Simulation summary

## B19 TiAu martensite
r²SCAN+rVV10 results
unit cell volume: 66.56 Å³
number of atoms in the cell: 4
volume per atom: 16.64 Å³

## WMoTe4 (Pmn21)
PBE+D3(BJ) results
cell volume V (12 atoms): 291.5 Å³
volume per atom: 24.29 Å³

## Hf3O (R-3c)
SevenNet-l3i5 (machine-learned potential) results
unit cell volume (hexagonal axes): 420.7 Å³
number of atoms in the cell: 24

## VMoPtNi (Pmmm)
r²SCAN results
volume of the conventional unit cell (Z = 1): 53.91 Å³

## Cs3Cl4 (I4/mmm)
GGA-PBE results
volume of the conventional unit cell (28 atoms): 1394 Å³

## NaCa12Sn4SbTe18 (P4mm)
r²SCAN results
unit cell volume (36 atoms): 1174 Å³

## BaFe2ZrO6 (P4/mmm)
MACE-MPA-0 (machine-learned potential) results
unit cell volume (Z = 1): 120.7 Å³

## KAgPuCl6 (P-31c)
r²SCAN+U results
conventional cell volume (18 atoms): 567.4 Å³
volume per atom: 31.52 Å³

## Li2TaNbO6 (C2/m)
PET-OMat-S (machine-learned potential) results
unit cell volume (40 atoms): 511.3 Å³

## NbSn (R-3m)
GGA-PBEsol results
cell volume (hexagonal axes, 6 atoms): 117.4 Å³

## Y3PtSn2 (Pnma)
r²SCAN results
cell volume: 633.4 Å³
number of formula units Z: 4

## Mg4ZnCdO6 (C2/m)
LDA results
unit cell volume: 236.3 Å³
number of atoms in the cell: 24